When Mg4Pd2PtAg (R-3m) is calculated with DFT (r2SCAN), the unscreened free-electron (Drude) plasma energy is 7.06 eV, the lowest bare plasma energy over all polarisations is 6.95 eV, the lowest plasmon frequency is 14.36 eV, the negative of the ratio of the real to the imaginary part of the permittivity at 633 nm is 1.7, the α$_s$ (opaque sample) is 21 % and the luminous transmittance of a 10 nm thick film is 44 %.

When tetragonal ZnWTi$_2$ (No. 123) is calculated with DFT (r2SCAN), the total DOS at the Fermi energy calculated with SOC is 0.81 per eV per atom and the cohesion energy calculated with SO coupling is 4.72 eV atom⁻¹.